{"formula": "potassium hexafluorotechnetate(IV)", "sg": "P-3", "xc": "OFR2", "remark": "doubtful: the average over energy may be far from the value at the Fermi level itself, and can even change the other way", "DOS near EF (about ±0.4 eV) [states/eV per atom]": 0.920}
{"formula": "PtNiGe", "sg": "P4/nmm", "case": "neutral Ni-on-Ge antisite, 24-atom cell", "xc": "HSE", "DOS near EF (about ±0.4 eV) [states/eV per atom]": 0.190, "DOS spin polarization near EF [%]": -12.67, "total magnetization of the cell [μB]": 2.206, "max. atomic spin moment ms [μB]": 1.385}